K3ClBr2 (P-3m1) / MACE-MPA-0+D3(BJ) (machine-learned potential) / unit cell volume (6 atoms): 203.4 Å³ / volume per atom: 33.89 Å³
Pb6SSe5 (C2/m) / DFT-r2SCAN / unit cell volume (Z = 2): 696.1 Å³
Al2InP2As (P3m1) / DFT-PBE / unit cell volume: 140.9 Å³ / number of formula units Z: 1
Sn3SSe2 (P-3m1) / DFT-PBEsol / unit cell volume (6 atoms): 152.1 Å³
NbSiSb (P4/nmm) / vdW-DF-cx / volume of the unit cell (Z = 2): 108.4 Å³ / volume per atom: 18.06 Å³
LiLaCd2O4 (Cmcm) / DFT-r2SCAN / unit cell volume: 414.4 Å³ / number of atoms in the cell: 32 / volume per atom: 12.95 Å³
ZnMgO2 (Pm) / DFT-r2SCAN / cell volume V: 189.1 Å³ / number of formula units Z: 4
Cu3Al (P4/mmm) / PET-OMat-S (machine-learned potential) / conventional cell volume: 49.67 Å³ / number of atoms in the cell: 4 / volume per atom: 12.42 Å³
ZrSc2O (Cmmm) / r2SCAN+rVV10 / unit cell volume (Z = 2): 139.7 Å³
HgPtW (P4/nmm) / DFT-HSE06 / volume of the conventional unit cell (Z = 2): 104.2 Å³ / volume per atom: 17.37 Å³
Cd4ZnSTe4 (R3m) / DFT-HSE06 / conventional cell volume (hexagonal axes): 959.2 Å³ / number of formula units Z: 3
Sn3IrGe (C2/m) / DFT-r2SCAN / volume of the unit cell (20 atoms): 449.2 Å³
Al2Pt2Co (Imm2) / EAM (force field) / unit cell volume (Z = 2): 144.6 Å³
CrAsS (P2_13) / DFT-r2SCAN / conventional cell volume: 210.8 Å³ / number of formula units Z: 4
Nb2B (P-3m1) / DFT-PBEsol / unit-cell volume: 43.07 Å³ / number of atoms in the cell: 3
CuKO (I4/mmm) / DFT-PBE / cell volume: 491.8 Å³ / number of atoms in the cell: 24